{"formula": "orthorhombic CaNi5P3", "sg": "Cmcm", "xc": "DFT (r2SCAN)", "interband ε2 at 0.5 eV": 63, "interband ε2 at 0.75 eV": 37, "interband ε2 at 1 eV": 31, "interband ε2 at 1.25 eV": 28, "interband ε2 at 1.5 eV": 24, "interband ε2 at 2 eV": 17}
{"formula": "orthorhombic CuHfSnS4", "sg": "Imma", "xc": "DFT (r2SCAN)", "real part of the dielectric function at 633 nm": 7.5, "absorptive part ε2 of the complex permittivity for 633 nm light": 9.2}
{"formula": "Dy3PaNi4B16", "sg": "I-4m2", "case": "(111) surface, no spin", "xc": "DFT (r2SCAN)", "work function [eV]": 4.16}
{"formula": "tetragonal indium antimonate (InSbO4)", "sg": "I4_1md", "xc": "DFT (r2SCAN)", "electron band mass [m0]": 0.24}
{"formula": "orthorhombic CsYMnS3", "sg": "Cmcm", "xc": "r²SCAN + SOC", "MAE density [MJ/m³]": 0.047, "anisotropy energy E_ani [meV per magnetic atom]": 0.048}
{"formula": "rhombohedral KPt2S3", "sg": "R-3m", "xc": "DFT (r2SCAN)", "Vzz(K) [×10²¹ V/m²]": -1.95, "(Vxx − Vyy)/Vzz at the K site": 0.00, "magnitude of the K quadrupole coupling constant [MHz]": 2.84, "highest nuclear quadrupole resonance frequency of potassium [MHz]": 1.42, "Vzz(S) [×10²¹ V/m²]": -6.40, "(Vxx − Vyy)/Vzz at the S site": 0.33}
{"formula": "Pnma GeSe(100) on P3121 Te(10-10)", "xc": "r²SCAN+rVV10 with HSE06 band edges", "VBO (GeSe − Te) [eV]": -0.29, "CBO (GeSe − Te) [eV]": 0.63}
{"formula": "Y5NiIr4", "sg": "P4/mmm", "xc": "DFT (r2SCAN)", "electronic DOS at the Fermi energy [per eV per atom]": 0.44}
{"formula": "tetragonal Mg3MnPd4", "sg": "P4/mmm", "xc": "DFT (r2SCAN)", "mass density [g/cm3]": 7.41}
{"formula": "NbCr4Sn", "sg": "F-43m", "xc": "DFT (r2SCAN)", "Nb 4d projected DOS at the Fermi level (states/eV per Nb atom)": 0.27, "Cr 3d projected DOS at the Fermi level (states/eV per Cr atom)": 0.67, "Sn 5s projected DOS at the Fermi level (states/eV per Sn atom)": 0.021, "Sn 5p projected DOS at the Fermi level (states/eV per Sn atom)": 0.082}
{"formula": "rhombohedral Ca3Ni2PdPt6", "sg": "R-3m", "xc": "DFT (r2SCAN)", "Ca 3d projected DOS at the Fermi level (states/eV per Ca atom)": 0.12, "Ni 3d projected DOS at the Fermi level (states/eV per Ni atom)": 0.62, "Pd 4d projected DOS at the Fermi level (states/eV per Pd atom)": 0.27, "Pt 5d projected DOS at the Fermi level (states/eV per Pt atom)": 0.41}
{"formula": "monoclinic Ba3As2P4O16", "sg": "C2/c", "case": "H_i", "xc": "hybrid DFT (HSE06)", "remark": "further charges may be stable", "(+/-) defect level above the top of the valence band [eV]": 3.52, "(+/-) defect level below the bottom of the conduction band [eV]": 2.65}